Calculated properties

- (P3N3Br2Cl4)(Br2) [#8]: r2SCAN+D4 net magnetic moment per formula unit 0.00 μB
- Ta2VB4 [Immm]: r²SCAN net magnetic moment per formula unit 0.00 μB